At the DFT (r2SCAN) level, ScHfRuIr [F$\bar{4}$3m, no. 216] shows a real part of the dielectric function at 633 nm of -1.9 and an ε$_2$ at 633 nm of 16.
According to r2SCAN with spin–orbit coupling, electrons in BOS [P1, no. 1] has a thermopower at 900 K for a doping level of 1e+18 cm⁻³ of -755 μV/K, a thermopower at 900 K for a doping level of 1e+19 cm⁻³ of -558 μV/K, a thermopower at 900 K for a doping level of 1e+20 cm⁻³ of -360 μV/K and a thermopower at 900 K for a doping level of 1e+21 cm⁻³ of -155 μV/K.